Computed values

- C12H14N2O10U [P-1]: r2SCAN+rVV10 stiffness matrix element C11 23.1 GPa, stiffness matrix element C12 8.0 GPa, stiffness matrix element C13 10.0 GPa, stiffness matrix element C22 20.1 GPa, stiffness matrix element C23 8.3 GPa, stiffness matrix element C33 22.8 GPa
- Ba3AlAs3 [Cmce]: r2SCAN+rVV10 stiffness matrix element C11 77.7 GPa, stiffness matrix element C12 25.6 GPa, stiffness matrix element C13 17.8 GPa, stiffness matrix element C22 72.5 GPa, stiffness matrix element C23 26.5 GPa, stiffness matrix element C33 83.9 GPa
- NbRh2Zn [Pmmn]: r2SCAN stiffness matrix element C44 56.5 GPa, stiffness matrix element C55 -0.9 GPa, stiffness matrix element C66 66.3 GPa
- Sr2P2TeO9 [P-1]: r2SCAN stiffness matrix element C11 115 GPa, stiffness matrix element C12 26.0 GPa, stiffness matrix element C13 39.6 GPa, stiffness matrix element C22 135 GPa, stiffness matrix element C23 36.6 GPa, stiffness matrix element C33 88.0 GPa
- Ti5Cu2Ga5 [C2/m]: r2SCAN stiffness matrix element C44 110 GPa, stiffness matrix element C55 59.9 GPa, stiffness matrix element C66 73.2 GPa, stiffness matrix element C15 16.5 GPa, stiffness matrix element C25 0.0 GPa, stiffness matrix element C35 9.1 GPa
- AgGeF5 [C2/c]: r2SCAN stiffness matrix element C46 2.0 GPa
- Na6PbO5 [I4mm]: r2SCAN stiffness matrix element C11 120 GPa, stiffness matrix element C12 53.7 GPa, stiffness matrix element C13 41.9 GPa, stiffness matrix element C33 102 GPa, stiffness matrix element C44 34.2 GPa, stiffness matrix element C66 47.9 GPa
- Sc2(CN2)3 [C2/m]: r2SCAN stiffness matrix element C11 163 GPa, stiffness matrix element C12 78.5 GPa, stiffness matrix element C13 86.8 GPa, stiffness matrix element C22 153 GPa, stiffness matrix element C23 67.7 GPa, stiffness matrix element C33 488 GPa